First-principles data

CaLaPdZn2 in Imm2, +2.4% biaxial strain in the (100) plane, other dimensions held / r2SCAN / mean distance to the nearest neighbour 2.796 Å / shortest distance from La to its first shell of neighbours 3.086 Å / longest distance from La to its first shell of neighbours 3.921 Å
CdI2-type SnSe2, +1.5% shear strain between [11-20] and [1-100] / r²SCAN+D3(BJ) / computed smallest direct gap 1.472 eV [measured: unstrained SnSe2 (CdI2 type (C6), P-3m1): smallest direct gap 1.62 eV (direct transition, optical absorption)]